| formula | space group | case | theory | remark | result |
|---|---|---|---|---|---|
| ordered SiSe0.5S1.5 | Cm, no. 8 | - | hybrid DFT (HSE06) | - | calculated minimum vertical gap between the valence and conduction bands 3.80 eV; calculated band gap including spin-orbit coupling 3.48 eV |
| Ga2AlN3 | Imm2, no. 44 | - | DFT (r2SCAN) | - | largest eigenvalue of κ_lat (r2SCAN, phonon BTE, T = 300 K) 149.86 W/(m K) |
| ordered Cs0.5K0.5GaBr4 | R-3, no. 148 | - | r2SCAN+rVV10 | - | average volume per atom 34.9 Å^3/atom |
| KCeCu2Cl8 | P-1, no. 2 | - | hybrid DFT (HSE06) | - | max abs(m) in Cu atomic spheres 0.37 μB |
| Cs2Cd3GeSe6 | C2/c, no. 15 | temperature: 300 | Boltzmann equation in PET-MAD, on a structure that the potential relaxed and DFT didn't | - | coherence fraction κC/κL at 300 K (MLIP, BTE) 35.12 %; Γ_4ph/Γ_total of heat-carrying modes (300 K, BTE, ML potential) 14.8 %; phonon mean free path at 50% cumulative lattice thermal conductivity at 300 K (BTE, machine-learning potential) 16.0 nm; a-axis lattice thermal conductivity at 300 K (BTE, machine-learned potential) 0.45 W/(m K); b-axis lattice thermal conductivity at 300 K (machine-learned interatomic potential, phonon BTE) 0.44 W/(m K); lattice thermal conductivity κL in the c direction at 300 K from the phonon BTE with a machine learning interatomic potential 0.28 W/(m K) |
| CuAlI2Cl2 | C2, no. 5 | - | r2SCAN+rVV10 | - | conduction-band effective mass 0.40 m_0 |
| Zr2TiNi4Sb4 | I-42m, no. 121 | - | DFT (r2SCAN) | - | vibrational contribution to the free energy at 50 K 33 meV per atom; vibrational contribution to the free energy at 100 K 30 meV per atom; vibrational contribution to the free energy at 200 K 14 meV per atom; vibrational contribution to the free energy at 298 K -14 meV per atom; vibrational contribution to the free energy at 600 K -140 meV per atom; vibrational contribution to the free energy at 1000 K -367 meV per atom |
| Sc3Ir2Ga3 | P-62m | - | DFT (r2SCAN) | - | shortest Sc–Ir bond length 2.70 Å; shortest Ir–Ga bond length 2.74 Å |
| BaPbGeO4 | P212121, no. 19 | T = 600 K | DFT (r2SCAN) | - | third-order force as a percentage of the second-order force for classical thermal displacements 25; four-phonon percentage of the total scattering rate of heat-carrying phonons 23; coherences' conductivity κC as a percentage of total lattice thermal conductivity 44 |
| LaAg2Si2 | I4/mmm, no. 139 | - | LAK | doubtful: it includes the strain energy of another functional's geometry | ΔHf -0.35 eV atom⁻¹ |
| Ba3CrTi2O9 | C2/m, no. 12 | - | hybrid DFT (HSE06) | - | calculated band-gap energy 1.72 eV |
| In2SiO5 | P21/c | - | DFT (r2SCAN) | - | net magnetic moment μ 0.00 μ_B/atom |
| ordered ScSe0.5S0.5 | R3m, no. 160 | - | DFT (r2SCAN) | - | LSPR quality factor −ε′/ε″ (λ = 633 nm) 0.63; solar energy absorption of an opaque layer 49 %; visible light transmittance of a 10 nm film 54 %; width of the hyperbolic region 0.00 eV; mean ε2 over 800–2500 nm (interband only, no Drude term) 37 |
| alpha-Bi2O2(SeO3) | Aem2, no. 39 | Sn on the Bi site, 4c site (0.38, 0.25, 0.47) | r2SCAN+rVV10 with HSE06 band edges | - | spectral width of the emission at T = 300 K (e⁻ capture, initial q = 0) 0.66 eV |
| Ag2Au6Zn3 | C2/m, no. 12 | - | DFT (r2SCAN) | - | density of states at the Fermi level with spin-orbit coupling 0.25 per eV per atom |
| BClBrI | P21/m, no. 11 | +1% isotropic strain within the (010) plane | rev-vdW-DF2 | - | average volume per atom 32.3 Å^3/atom |